DFT results

r2SCAN gives the (210) surface of Sr3NF3 (Pm-3m, cubic) (top layer SrN (out of Sr2NF), then SrF (out of SrF2) and Sr2NF, from the bulk band edges) an E_vac − E_VBM of 2.14 eV.

r2SCAN predicts that Rh3BSb (P-1, triclinic) has a D(EF) of 0.32 per eV per atom.